r²SCAN run on Ba2F10Mg3 in No. 12 finished: frequency of the highest phonon mode = 571 1/cm, ωLO,max at Γ = 571 1/cm, average phonon wavenumber = 270 1/cm, Debye temperature ΘD based on the mean phonon frequency ⟨ω⟩ = 518 K, largest frequency gap in the phonon band structure = 0 1/cm, zero-point energy (ZPE) = 50.3 meV atom⁻¹
r²SCAN+rVV10 run on F7RbSb2 in No. 14 finished: modulus of elasticity in shear = 10.7 GPa, E-modulus = 28.0 GPa, lateral contraction ratio ν = 0.31, calculated density = 4.51 g cm⁻³, bulk modulus = 22.6 GPa, universal anisotropy index (5G_V/GR + KV/KR − 6) = 1.9; vs measured: density = 4.328 g/cm³ (monoclinic)
r²SCAN run on InNi3Sn5 in No. 12 finished: electric field gradient Vzz at In = -23.4 ×10²¹ V/m², ηQ(In) = 0.91, In NQCC (absolute value) = 437 MHz, frequency of the uppermost In NQR line = 67.6 MHz
r²SCAN run on CuO6RuTa in No. 102 finished: magnetic moment per atom = 0.00 μB per atom
r²SCAN+rVV10 run on ordered GeTe0.5Se0.5 in No. 160, at 600 K finished: phonon frequency below which 50% of the heat is carried = 46 1/cm, phonon frequency below which 90% of the heat is carried = 86 1/cm
r²SCAN run on SrAgAu2Ge in Imm2 finished: ρλ figure of merit along the worst transport axis = 17.1 ×10⁻¹⁶ Ω m²
r²SCAN with spin–orbit coupling run on KO3PdPr in No. 12, p-type transport (remark: The undoped crystal's own electrons and holes change the coefficient by 10 μV/K or more up to 10¹⁸ per cm³ at 600 K and up to 10²⁰ at 900 K, and the second set's often at heavier doping and lower temperature too. Those values, of which some even have their sign reversed, hang on the gap, and on giving electrons and holes the same relaxation time. r2SCAN usually makes a gap too narrow. In the DFT code and without spin-orbit coupling, HSE06 gives these bands a gap of 2.33 eV) finished: Seebeck coefficient α for a doping density of 1e+18/cm³ at 900 K = -361 μV/K, Seebeck coefficient α for a doping density of 1e+19/cm³ at 900 K = -21 μV/K, Seebeck coefficient α for a doping density of 1e+20/cm³ at 900 K = 408 μV/K, Seebeck coefficient α for a doping density of 1e+21/cm³ at 900 K = 224 μV/K
optPBE-vdW run on Cd2Sb2O7 in Fd-3m finished: volume per atom = 13.0 Å3/atom
HSE run on BaSn(BO3)2 in R-3 finished: magnetic moment per atom = 0.00 μB per atom
BLYP run on Al3CoIrRh in No. 99, platinum at the iridium position (Pt_Ir), 1 in 4 finished: density of states within about 0.4 eV of the Fermi energy = 0.361 states/eV per atom, DOS spin polarization near EF = 10.45 %, net spin magnetic moment per cell = 1.56 μ_B, maximum site-projected spin moment = 0.465 μ_B
r²SCAN+rVV10 run on Rb10Te4S in I4/m finished: mean atoms-in-molecules (AIM) basin volume for Rb = 32.6 Å^3, mean atoms-in-molecules (AIM) basin volume for Te = 68.9 Å^3, mean atoms-in-molecules (AIM) basin volume for S = 49.2 Å^3
r²SCAN+U shifted to the HSE06 gap run on Ba2LaMoO6 in No. 12 finished: computed absorption onset energy minus bandgap = 1.71 eV, photon energy at which the direct absorption coefficient reaches 10 μm⁻¹ = 3.16 eV, 589 nm absorption coefficient due to k-conserving transitions = 0.21 per μm, ideal PCE at 0.5 μm absorber thickness (direct transitions only) = 5.6 %
r²SCAN run on Pd2B/3C-SiC(001) Schottky contact finished: interfacial energy = 1.09 J/m^2
r²SCAN run on AlInO6SnSr in No. 146, -2% biaxial strain in the (11-20) plane finished: E_strain = 7.921 meV atom⁻¹, average in-plane normal stress (+ tensile, − compressive) = -4.526 GPa
r²SCAN+U shifted to the HSE06 gap run on MgMn3NiO8 in No. 166 finished: n∞ = 2.29, high-frequency relative permittivity = 5.23, refractive index at 589 nm = 2.42, birefringence Δn at long wavelengths = 0.263, 589 nm birefringence = 0.317, reciprocal dispersive power = 12
r²SCAN+rVV10 run on O4PuRb4 in No. 12 finished: mean atoms-in-molecules (AIM) basin volume for Rb = 37.8 Å^3, mean atoms-in-molecules (AIM) basin volume for Pu = 15.7 Å^3, mean atoms-in-molecules (AIM) basin volume for O = 16.4 Å^3
r²SCAN run on Al6AuSi4Tb2 in No. 166 finished: Tb 5d orbital occupancy per atom = 2.2, terbium 5d band centre (filled states only, Fermi level at zero) = -3.04 eV, Au 5d orbital occupancy per atom = 9.5, gold 5d band centre (filled states only, Fermi level at zero) = -6.89 eV, Al 3p orbital occupancy per atom = 2.0, aluminum 3p band centre (filled states only, Fermi level at zero) = -4.69 eV
r²SCAN+rVV10 run on Cl3FHgTl2 in No. 71 finished: Tl 6s orbital occupancy per atom = 2.0, VBM-referenced center of mass of the occupied Tl 6s partial DOS = -3.29 eV, Tl 6p orbital occupancy per atom = 0.5, VBM-referenced center of mass of the occupied Tl 6p partial DOS = -2.47 eV, Hg 5d orbital occupancy per atom = 9.9, VBM-referenced center of mass of the occupied Hg 5d partial DOS = -5.32 eV
AMSET without the carriers' screening of phonons (r²SCAN's bands fitted to HSE06's, with spin-orbit coupling) run on SrY2O4 (strontium yttrate) in No. 62 finished: ratio of POP to total scattering rate for electrons in the pristine crystal at T = 900 K = 100 %, best-to-worst-axis S²σ ratio at 900 K from AMSET, at the electron concentration that maximizes the best-axis S²σ = 4.4, maximum n-type power factor along the best axis at 900 K (AMSET) = 3.5 μW/(cm K²), AMSET n-type conductivity at 900 K for n = 10¹⁹ cm⁻³ = 4 S/cm, AMSET-calculated mobility at 900 K for an electron concentration of 10¹⁹ cm⁻³ = 3 cm²/Vs
r²SCAN+rVV10 run on PaAu2 in P6/mmm, (0001) surface finished: E_vac − EF = 4.23 eV
r²SCAN run on BaInRh2 in No. 194 finished: mean interband ε″ (800–2500 nm) = 20
r²SCAN+rVV10 run on MnSe3Ti in No. 11 finished: magnetic moment per atom = 0.00 μB per atom
r²SCAN with HSE06 band edges run on YAM (yttrium aluminium monoclinic), yttrium vacancy defect (Vac_Y), site 4e at 0.41 0.63 0.06, in the growth that favours it most finished: formation energy (charge -3, Fermi level at VBM) = 11.12 eV
Stillinger-Weber (force field) run on Cd6HgSe7 in No. 160 finished: volume per atom = 27.7 Å3/atom
r²SCAN with HSE06 band edges run on Ni3S8Ta2 in No. 55, sulfur vacancy defect (Vac_S), site 4h at 0.08 0.36 0.5 (remark: further charges may be stable) finished: zero-phonon line (ZPL) for hole capture at q = 0 = 0.64 eV, Franck–Condon relaxation energy on hole trapping by the 0 charge state = 0.11 eV, mean energy of the phonons coupled to hole capture by a centre of charge 0 = 25 meV, lower bound on the Huang–Rhys factor S for hole capture in charge state 0 = 4.5, classical NMP hole-capture barrier (initial charge state 0) = 0.62 eV, PL band maximum ħω_max for radiative capture of a VBM hole in charge state 0 = 0.53 eV
HSE run on Ti3Rh in Cmcm, (001) surface, 13.1 Å film finished: computed band gap Eg = 0.00 eV
GGA-PBEsol run on OsTi3 in No. 71 finished: lowest q = 0 optical phonon frequency ν_opt (minus sign if imaginary) = 152.5 1/cm
optB88-vdW run on CoGa2O6 in No. 58, spins ferromagnetic finished: computed band gap Eg = 0.00 eV
r²SCAN run on Ti4SnC2 in R-3m finished: optical absorption per unit volume of a small spherical particle in water between 400 and 700 nm = 13 μm²/μm³, optical absorption per unit volume of a small spherical particle in water between 700 and 1350 nm = 6.1 μm²/μm³
r²SCAN run on Ca2P6Rh6Sr in No. 71 finished: modulus of elasticity in shear = 48 GPa, E-modulus = 125 GPa
r²SCAN run on AsPPdRb2 in No. 11, -2.4% biaxial strain in the (001) plane finished: lowest q = 0 optical phonon frequency ν_opt (minus sign if imaginary) = 58.99 1/cm
r²SCAN and r²SCAN+rVV10 run on SrAu2F12 (strontium hexafluoroaurate(V)) in No. 115 (remark: has imaginary modes) finished: high-frequency relative permittivity = 2.48, refractive index (RI) = 1.57, double refraction = 0.011, reflectivity below the band gap = 0.050, electronic polarizability = 18.9 Å³ per formula unit, largest ωLO among the polar modes = 681 1/cm